Computed values

With r²SCAN+rVV10, we obtain for rhombohedral Pt2 Te3 (R-3m, No. 166) an energy above hull (E_hull) of 0.0 meV atom⁻¹, an atomization energy per atom of 4.37 eV atom⁻¹, a D(EF) of 0.26 per eV per atom, a bare Sommerfeld coefficient of 3.05 mJ/(mol K²), a theoretical density of 10.69 g/cm3 and a formation energy per atom including spin-orbit coupling of -0.387 eV atom⁻¹. With r²SCAN, we obtain for tetragonal Au1 Ca2 Cu3 Ga4 (P-4m2, No. 115) an energy above hull (E_hull) of 55 meV atom⁻¹, an atomization energy per atom of 3.46 eV atom⁻¹, a D(EF) of 0.42 per eV per atom, a bare Sommerfeld coefficient of 9.8 mJ/(mol K²), a theoretical density of 6.87 g/cm3 and a formation energy per atom including spin-orbit coupling of -0.407 eV atom⁻¹. With r²SCAN, we obtain for hexagonal Bi1 Pd2 Te1 (P-6m2, No. 187) an energy above hull (E_hull) of 0.0 meV atom⁻¹, an atomization energy per atom of 3.54 eV atom⁻¹, a D(EF) of 0.47 per eV per atom, a bare Sommerfeld coefficient of 4.44 mJ/(mol K²), a theoretical density of 10.28 g/cm3 and a formation energy per atom including spin-orbit coupling of -0.320 eV atom⁻¹. Calculations on AgCrIO6 (P-31c) with r²SCAN yield an energy above hull (E_hull) of 66 meV atom⁻¹, an atomization energy per atom of 3.60 eV atom⁻¹, a D(EF) of 0.25 per eV per atom, a bare Sommerfeld coefficient of 5.22 mJ/(mol K²), a theoretical density of 5.74 g/cm3 and a formation energy per atom including spin-orbit coupling of -0.854 eV atom⁻¹. With r²SCAN, we obtain for orthorhombic Ca3 Ga1 Mg1 (Cmcm, No. 63) an energy above hull (E_hull) of 70 meV atom⁻¹, an atomization energy per atom of 2.39 eV atom⁻¹, a D(EF) of 0.62 per eV per atom, a bare Sommerfeld coefficient of 7.30 mJ/(mol K²) and a theoretical density of 2.37 g/cm3. With r²SCAN, we obtain for monoclinic B4 Ti3 W1 (Pm, No. 6) an energy above hull (E_hull) of 0.0 meV atom⁻¹, an atomization energy per atom of 6.72 eV atom⁻¹, a D(EF) of 0.38 per eV per atom, a bare Sommerfeld coefficient of 7.20 mJ/(mol K²), a theoretical density of 7.40 g/cm3 and a formation energy per atom including spin-orbit coupling of -0.868 eV atom⁻¹. With r²SCAN, we obtain for CuAuIn2 (Amm2) an energy above hull (E_hull) of 116 meV atom⁻¹, an atomization energy per atom of 3.15 eV atom⁻¹, a D(EF) of 0.31 per eV per atom, a bare Sommerfeld coefficient of 2.92 mJ/(mol K²), a theoretical density of 10.46 g/cm3 and a formation energy per atom including spin-orbit coupling of -0.125 eV atom⁻¹. Calculations on monoclinic Ag2 Sc3 Sn4 (C2/m, No. 12) with r²SCAN yield an energy above hull (E_hull) of 83 meV atom⁻¹, an atomization energy per atom of 3.84 eV atom⁻¹, a D(EF) of 0.43 per eV per atom, a bare Sommerfeld coefficient of 9.09 mJ/(mol K²), a theoretical density of 6.68 g/cm3 and a formation energy per atom including spin-orbit coupling of -0.408 eV atom⁻¹. Calculations on monoclinic Ag1 Ba8 Pt4 (Cm, No. 8) with r²SCAN yield an energy above hull (E_hull) of 77 meV atom⁻¹, an atomization energy per atom of 3.83 eV atom⁻¹, a D(EF) of 0.42 per eV per atom, a bare Sommerfeld coefficient of 12.9 mJ/(mol K²), a theoretical density of 5.72 g/cm3 and a formation energy per atom including spin-orbit coupling of -0.563 eV atom⁻¹. With r²SCAN, we obtain for Cu2TiSn (Pmmn) an energy above hull (E_hull) of 104 meV atom⁻¹, an atomization energy per atom of 4.01 eV atom⁻¹, a D(EF) of 0.60 per eV per atom, a bare Sommerfeld coefficient of 5.68 mJ/(mol K²), a theoretical density of 7.77 g/cm3 and a formation energy per atom including spin-orbit coupling of -0.080 eV atom⁻¹. With r²SCAN, we obtain for rhombohedral Cu2 Mg7 Y3 (R-3m, No. 166) an energy above hull (E_hull) of 72 meV atom⁻¹, an atomization energy per atom of 2.75 eV atom⁻¹, a D(EF) of 0.82 per eV per atom, a bare Sommerfeld coefficient of 23.2 mJ/(mol K²) and a theoretical density of 3.39 g/cm3. With r²SCAN, we obtain for tetragonal Cr1 W8 (I4/mmm, No. 139) an energy above hull (E_hull) of 69 meV atom⁻¹, an atomization energy per atom of 7.40 eV atom⁻¹, a D(EF) of 0.39 per eV per atom, a bare Sommerfeld coefficient of 8.28 mJ/(mol K²), a theoretical density of 18.16 g/cm3 and a formation energy per atom including spin-orbit coupling of 0.074 eV atom⁻¹.